DFT results

Compound  Symmetry  Case  Theory  Remark  Result
CsCdAsSe$_{3}$  No. 14  Ba at the Cs position (Ba$_{\mathrm{Cs}}$)  HSE06 hybrid DFT  -  (1-/1+) charge transition level above the VBM 1.63 eV; (1-/1+) charge transition level below the CBM 1.20 eV
BiMg$_{2}$O$_{2}$(PO$_{4}$)  No. 62  N at the O position (N$_{\mathrm{O}}$), multiplicity 4, Wyckoff letter c, fractional position 0.26, 0.25, 0.31  r²SCAN with HSE06 band edges  -  (0/1+) charge transition level above the VBM 1.03 eV; (0/1+) charge transition level below the CBM 4.05 eV; (1-/0) charge transition level above the VBM 2.31 eV; (1-/0) charge transition level below the CBM 2.77 eV
In$_{6}$MoO$_{12}$  No. 148  Mn at the In position (Mn$_{\mathrm{In}}$)  HSE06 hybrid DFT  further charges may be stable  (3+/4+) charge transition level above the VBM 0.23 eV; (3+/4+) charge transition level below the CBM 3.44 eV; (2+/3+) charge transition level above the VBM 0.50 eV; (2+/3+) charge transition level below the CBM 3.17 eV; (1+/2+) charge transition level above the VBM 0.76 eV; (1+/2+) charge transition level below the CBM 2.91 eV
scheelite-type BaMoO4  I41/a  Y on Ba's site  r²SCAN with HSE06 band edges  further charges may be stable  (0/1+) charge transition level above the VBM 4.29 eV; (0/1+) charge transition level below the CBM 1.29 eV
Ba$_{2}$OSe  No. 31  O self-interstitial (O$_{\mathrm{i}}$)  HSE06 hybrid DFT  -  (2-/0) charge transition level above the VBM 1.46 eV; (2-/0) charge transition level below the CBM 1.44 eV
Ga7Se10  R32  Se vacancy, site 9d at 0.59 0 0  HSE06 hybrid DFT  -  (1-/0) charge transition level above the VBM 1.59 eV; (1-/0) charge transition level below the CBM 0.96 eV; (2-/1-) charge transition level above the VBM 1.90 eV; (2-/1-) charge transition level below the CBM 0.65 eV
CdZnTe$_{2}$  No. 8  Te-on-Cd antisite defect (Te$_{\mathrm{Cd}}$), crystallographic site 2a located at 0.24, 0, 0.74  r²SCAN+rVV10 with HSE06 band edges  further charges may be stable  (1+/2+) charge transition level above the VBM 0.05 eV; (1+/2+) charge transition level below the CBM 1.78 eV; (0/1+) charge transition level above the VBM 0.42 eV; (0/1+) charge transition level below the CBM 1.42 eV; (2-/0) charge transition level above the VBM 1.41 eV; (2-/0) charge transition level below the CBM 0.43 eV
Sr$_{2}$InTaO$_{6}$  No. 12  In-on-Sr antisite defect (In$_{\mathrm{Sr}}$)  HSE06 hybrid DFT  -  (1-/1+) charge transition level above the VBM 3.31 eV; (1-/1+) charge transition level below the CBM 2.42 eV; (3-/1-) charge transition level above the VBM 5.11 eV; (3-/1-) charge transition level below the CBM 0.62 eV